Simulation summary

crystal; space group; functional; result
HfS2Cl2; P-1; HSE06+D3; volume of the unit cell (Z = 2) 238.7 Å³
La4Sn5Si2; Pmm2; DFT-r2SCAN; conventional cell volume (11 atoms) 312.4 Å³
Mg2Ir5CoB2; P4/mbm; PET-OMat-S (machine-learned potential); conventional cell volume (20 atoms) 259.0 Å³
LiAg2NbSeS3; Cm; DFT-PBEsol; "cell volume V 428.0 Å³; number of atoms in the cell 16"
Au2Hf; I4/mmm; optB88-vdW; "cell volume (6 atoms) 111.8 Å³; volume per atom 18.64 Å³"
Be2Nb2Pt; P4/mbm; DFT-r2SCAN; unit cell volume (Z = 2) 133.6 Å³
AuClFrI2; I4/mmm; PET-MAD-S 1.6 (machine-learned potential); unit cell volume (Z = 4) 738.3 Å³
GePt4Si; P4mm; vdW-DF3-opt2; cell volume V (6 atoms) 93.05 Å³
CrLi8; I4/mmm; DFT-PBEsol; "unit cell volume 340.3 Å³; number of formula units Z 2; volume per atom 18.90 Å³"
Hg2O5Si2; C2; DFT-HSE06; "volume of the conventional unit cell 343.1 Å³; number of atoms in the cell 18; volume per atom 19.06 Å³"
ClLa4Ru2; R-3m; r2SCAN+rVV10; "volume of the unit cell (hexagonal axes) 613.4 Å³; number of atoms in the cell 21"
BaGa3Pd; I4mm; DFT-r2SCAN; "unit cell volume 219.1 Å³; number of formula units Z 2"